Task: estimate the r2SCAN+rVV10 result for Ge2SbS3 (space group P21/m).
Answer: DOS at the Fermi level (SOC included) 0.22 per eV per atom

Q: What does DFT-r2SCAN give for the 119Sn Mössbauer spectrum of NdNiSn (space group Pnma)?
A: The Sn Mössbauer isomer shift with respect to CaSnO$_{3}$ or SnO$_{2}$ is 1.72 mm/s, the electric quadrupole splitting at the tin nucleus is -0.53 mm/s, the EFG tensor eigenvalue V$_{zz}$ for Sn is 6.33 ×10²¹ V/m² and the tin electric field gradient (EFG) asymmetry parameter is 0.32.

Q: What does r2SCAN with spin–orbit coupling give for Al1 Fe2 O4 (space group I$\bar{4}$m2)?
A: The magnetocrystalline anisotropy K is 0.99 MJ/m³ and the magnetocrystalline anisotropy energy is 0.22 meV per magnetic atom.

Q: What does DD-RSH-CAM give for a C atom occupying a Zr lattice site (C$_{\mathrm{Zr}}$) in polar orthorhombic zirconia?
A: The zero-phonon line for electron capture in charge state +1 is 4.74 eV, the d$_{FC}$ (electron capture, initial charge state +1) is 1.47 eV, the ⟨ħω⟩ (e⁻ capture, initial q = +1) is 57 meV, the lower bound on the electron–phonon coupling strength (Huang–Rhys S) for electron capture at defect charge +1 is 25.6, the classical energy barrier to non-radiative electron capture by the defect in charge state +1 is 1.83 eV and the photoluminescence peak energy for radiative recombination of a conduction-band electron with the defect in charge state +1 is 3.28 eV.

Q: What does DFT-r2SCAN give for Ir2 Li6 O7 (space group P$\bar{1}$)?
A: The theoretical direct gap E$_{g}$^dir is 0.35 eV and the theoretical energy gap including spin-orbit interaction is 0.23 eV.

Task: estimate the r2SCAN with HSE06 band edges result for Mg on Na's site in monoclinic NaSbS2 (space group C2/c) (remark: further charges may be stable).
Answer: (+/-) level relative to the valence band maximum 1.38 eV and (+/-) level's depth below the conduction band minimum 0.20 eV

Q: What does DFT (LDA) give for molybdenum tetrabromide (space group C2/m) (under uniaxial strain of +1.6% in the [001] direction)?
A: The maximum spin magnetic moment on a single atom is 0.162 μB.

Task: estimate the DFT-r2SCAN result for Cl15 Co1 Zr6 (space group Im$\bar{3}$m).
Answer: bulk modulus 33 GPa

Task: estimate the DFT-r2SCAN result for Mg2 Pd1 Si1 (space group P6$_{3}$/mmc).
Answer: palladium 4d occupation number per atom 9.4, barycentre of the filled part of the Pd 4d band referenced to the Fermi energy -4.55 eV, silicon 3p occupation number per atom 3.7 and barycentre of the filled part of the Si 3p band referenced to the Fermi energy -3.61 eV

Q: What does DFT-r2SCAN give for B4 Ta1 Y1 (space group P6/mmm)?
A: The shear modulus of elasticity is 226 GPa and the E is 512 GPa.

Task: estimate the DFT-r2SCAN result for ordered Ba$_{0.5}$Sr$_{0.5}$Al (space group Amm2).
Answer: formation energy from the elements -0.19 eV/atom

Task: estimate the DFT-HSE06 result for a Se self-interstitial (Se$_{\mathrm{i}}$) in Se2 Te1 Y2 (space group Immm).
Answer: (3+/0) level relative to the valence band maximum 0.14 eV, (3+/0) level's depth below the conduction band minimum 2.00 eV, (0/-) level relative to the valence band maximum 1.94 eV, (0/-) level's depth below the conduction band minimum 0.20 eV, (-/2-) level relative to the valence band maximum 2.09 eV and (-/2-) level's depth below the conduction band minimum 0.05 eV

Task: estimate the DFT-r2SCAN result for B3 Cl1 La2 (space group P$\bar{6}$m2).
Answer: small-sphere absorption in water over the 400–700 nm range 17 μm²/μm³ and small-sphere absorption in water over the 700–1350 nm range 7.5 μm²/μm³

Q: What does DFT-PBEsol give for a (11$\bar{2}$0)-oriented surface of Cd1 Cl6 Sb1 Tl1 (space group P312) (thickness t = 3.4 Å)?
A: The surface electron affinity is 4.25 eV.

Q: What does r2SCAN+rVV10 give for Ag2 Cu1 P1 Te4 (space group I$\bar{4}$) (remark: may be too low, without LO-TO splitting)?
A: The maximum phonon frequency is 315 cm^-1.

Q: What does DFT-r2SCAN give for Au2 Ba1 Ge2 Y1 (space group P$\bar{3}$m1)?
A: The EFG tensor eigenvalue V$_{zz}$ for Ba is -4.90 ×10²¹ V/m², the barium electric field gradient (EFG) asymmetry parameter is 0.00, the magnitude of e²qQ/h at the Ba site is 27.9 MHz, the frequency of the uppermost Ba NQR line is 14.0 MHz, the EFG tensor eigenvalue V$_{zz}$ for Y is 3.56 ×10²¹ V/m² and the yttrium electric field gradient (EFG) asymmetry parameter is 0.00.

Q: What does r2SCAN+rVV10 give for Ag1 K2 Se4 V1 (space group Fddd)?
A: The E above hull is 0.0 meV per atom, the cohesive energy is 3.58 eV/atom and the crystallographic density D$_{x}$ is 4.10 g/cm^3.

Task: estimate the DFT-HSE06 result for tetragonal InGaSb$_{2}$(112) [zincblende (110)] grown on cubic InAs(110), lattice match 2 (remark: not checked against measurements).
Answer: barrier height for holes going from InGaSb$_{2}$ to InAs 0.71 eV and barrier height for electrons going from InAs to InGaSb$_{2}$ 0.54 eV

Task: estimate the DFT-r2SCAN result for Mn2TiS4 (space group C2/m).
Answer: magnitude of e²qQ/h at the Ti site 17.0 MHz and frequency of the uppermost Ti NQR line 3.62 MHz

Task: estimate the DFT-r2SCAN result for Dy1 Se3 Tl3 (space group P2$_{1}$/m) (remark: 4f levels left out).
Answer: theoretical band gap E$_{g}$ 1.20 eV

Q: What does DFT-PBEsol give for Hf2 Sc9 Zr1 (space group Immm)?
A: The volume per atom is 22.7 Å³/atom.

Task: estimate the r2SCAN+rVV10 result for C$_{20}$H$_{16}$N$_{6}$O$_{8}$S$_{2}$ (space group P$\bar{1}$).
Answer: density-of-states mass of conduction electrons 14 mₑ, effective density of states at the conduction band edge at room temperature 1.4e+21 cm^-3, ΔE to next CB 0.10 eV, effective mass of a hole (m*$_{h}$) 4.9 mₑ, DOS effective mass m*$_{DOS}$ (holes) 6.9 mₑ and VB effective density of states at room temperature 4.5e+20 cm^-3

Q: What does DFT-r2SCAN give for Au4 Cu3 (space group I4/mmm)?
A: The bulk modulus is 154 GPa.

Q: What does DFT-r2SCAN give for Cr1 N3 Sr2 (space group Cmcm)?
A: The intraband plasma frequency is 2.16 eV, the √⟨v_F²⟩ is 2.97 ×10⁵ m/s, the interconnect figure of merit ρλ is 35.0 ×10⁻¹⁶ Ω m², the minimum plasma frequency is 0.89 eV, the plasma frequency along the direction where it is highest is 3.31 eV and the ρλ along the most favorable axis is 16.5 ×10⁻¹⁶ Ω m².